Computed values

hexagonal Ba$_{2}$Co$_{12}$Si$_{7}$ (#174) | DFT (r2SCAN) | unit cell volume: 283.1 Å³ | number of atoms in the cell: 21
rhombohedral AgI$_{6}$NaTe (#146) | rVV10 | conventional cell volume (hexagonal axes, 27 atoms): 1001 Å³
Ca3BrCl5 (Amm2) | DFT (r2SCAN) | unit cell volume: 443.5 Å³ | number of atoms in the cell: 18 | volume per atom: 24.64 Å³
alpha-quartz-type GaAsO4 (P3121) | r²SCAN+D3 | unit-cell volume: 241.9 Å³ | number of atoms in the cell: 18
Sr7Mn4FeSb4O24 (P1) | hybrid DFT (HSE06) | conventional cell volume: 494.8 Å³ | number of atoms in the cell: 40
tetragonal Ge$_{2}$Si (#139) | rev-vdW-DF2 | cell volume: 111.5 Å³ | number of atoms in the cell: 6 | volume per atom: 18.58 Å³
rhombohedral Mn$_{3}$S$_{2}$Sn$_{2}$ (#166) | DFT (r2SCAN) | volume of the unit cell (hexagonal axes, Z = 3): 407.4 Å³ | volume per atom: 19.40 Å³
Zr2AlSi2 (C2/c) | PET-OMAD-S (machine-learned potential) | conventional cell volume (Z = 4): 333.7 Å³ | volume per atom: 16.68 Å³
monoclinic Co$_{2}$FeNi$_{2}$Pt$_{5}$ (#10) | SevenNet-0 (machine-learned potential) | cell volume V (Z = 1): 134.1 Å³
hexagonal boron trichloride (#176) | r²SCAN+rVV10 | cell volume (Z = 2): 198.5 Å³ | volume per atom: 24.81 Å³
tetragonal Br$_{6}$K$_{2}$Tc (#128) | r²SCAN+rVV10 | volume of the unit cell: 542.2 Å³ | number of atoms in the cell: 18
rhombohedral GeLa$_{2}$Ni$_{3}$ (#166) | DFT (r2SCAN) | unit-cell volume (hexagonal axes): 314.1 Å³ | number of formula units Z: 3 | volume per atom: 17.45 Å³